CHGNet 0.3.0 (machine-learned potential) predicts that L12 PtAu3 (space group Pm-3m) has a cell volume V of 69.76 Å³ and a number of formula units Z of 1.
DFT (PBEsol) predicts that Ca2PtAu3 (space group R-3m) has a unit cell volume (hexagonal axes, 18 atoms) of 358.3 Å³ and a volume per atom of 19.90 Å³.
DFT (r2SCAN) gives barium aluminum tantalate (Ba<sub>2</sub>AlTaO<sub>6</sub>) (space group Fm-3m) a unit cell volume (40 atoms) of 507.0 Å³.
DFT (PBEsol) gives the lanthanum lithium cadmium arsenide LaLiCdAs<sub>2</sub> (space group P3m1) a unit-cell volume (5 atoms) of 116.3 Å³.
MACE-MPA-0 (machine-learned potential) predicts that the tin cadmium telluride SnCdTe<sub>2</sub> (space group P-4m2) has a volume of the conventional unit cell (8 atoms) of 336.1 Å³.
PET-OMAD-S (machine-learned potential) predicts that the Nb-Pt-Ga compound NbPtGa (space group P-62m) has a conventional cell volume (9 atoms) of 140.7 Å³.
hybrid DFT (HSE06) predicts that Li<sub>2</sub>CdSiS<sub>3</sub>Te (space group Cm) has a cell volume of 363.2 Å³ and a number of atoms in the cell of 16.
DFT (r2SCAN) predicts that HoOsIrP2 (space group P4/nmm) has a cell volume V of 159.2 Å³ and a number of atoms in the cell of 10.